{"compound": "SrNiS3", "space_group": "P63/mmc", "method": "PBEsol", "unit cell volume (10 atoms) [Å³]": 192.2, "volume per atom [Å³]": 19.22}
{"compound": "Y2Sc", "space_group": "Cm, #8", "method": "r2SCAN", "unit cell volume (Z = 4) [Å³]": 369.0}
{"compound": "MnGaGe", "space_group": "P4/nmm, #129", "method": "LDA", "unit cell volume (Z = 2) [Å³]": 84.46}
{"compound": "La7Ag8InO16", "space_group": "R-3m, #166", "method": "B3LYP", "unit cell volume (hexagonal axes, 96 atoms) [Å³]": 1873}
{"compound": "Er11Ir4Tl9", "space_group": "Cmmm", "method": "r2SCAN", "unit cell volume [Å³]": 1149, "number of atoms in the cell": 48}
{"compound": "Sb4Se4Br3Cl", "space_group": "Cm, #8", "method": "r2SCAN+D3(BJ)", "unit cell volume [Å³]": 708.5, "number of formula units Z": 2}
{"compound": "SrMgSn2Se4", "space_group": "Cmmm, #65", "method": "PBEsol", "unit cell volume [Å³]": 409.7, "number of formula units Z": 2}
{"compound": "Heusler Ru2MnGa", "space_group": "Fm-3m", "method": "r2SCANh", "unit cell volume [Å³]": 212.0, "number of formula units Z": 4, "volume per atom [Å³]": 13.25}
{"compound": "EuFeCoP2", "space_group": "I-4m2, #119", "method": "r2SCAN", "unit cell volume (Z = 2) [Å³]": 154.4}
{"compound": "RaSiO3", "space_group": "Pnma, #62", "method": "r2SCAN", "unit cell volume [Å³]": 339.4, "number of formula units Z": 4, "volume per atom [Å³]": 16.97}
{"compound": "TiFeCoIn", "space_group": "F-43m, #216", "method": "LDA", "unit cell volume (Z = 4) [Å³]": 206.1}
{"compound": "SnPt2S2Te4", "space_group": "C2/m, #12", "method": "r2SCAN+D3(BJ)", "unit cell volume [Å³]": 448.9, "number of atoms in the cell": 18, "volume per atom [Å³]": 24.94}